| formula | space group | functional | result |
|---|---|---|---|
| ReTi2B2 | P4/mbm | r2SCAN+SOC | cell volume 111.2 Å³; number of formula units Z 2; volume per atom 11.12 Å³ |
| K2CuIO6 | Fm-3m | r2SCAN+rVV10 | cell volume V (Z = 4) 483.6 Å³; volume per atom 12.09 Å³ |
| Zn5CdHgO7 | R3m | MACE-MPA-0 (machine-learned potential) | volume of the conventional unit cell (hexagonal axes, 42 atoms) 578.2 Å³ |
| fcc Ir | Fm-3m | r2SCAN | conventional cell volume 56.80 Å³; number of atoms in the cell 4 |
| GeBrF | Pnma | r2SCAN+rVV10 | volume of the unit cell (Z = 4) 275.5 Å³ |
| Bi2MgTiO6 | P4mm | r2SCAN | unit-cell volume 133.0 Å³; number of formula units Z 1; volume per atom 13.30 Å³ |
| orthorhombic dicalcium germanide | - | r2SCAN+rVV10 | cell volume V (Z = 4) 328.6 Å³ |
| CuLaRbO3 | C2/m | r2SCAN | volume of the unit cell (Z = 4) 391.7 Å³ |